Calculated properties

ZrAu3 in Pmmn
functional: GGA-PBEsol
K_0: 171 GPa

In2TaAsO8 in Cmmm, No. 65
functional: GGA-PBEsol
K_0: 188 GPa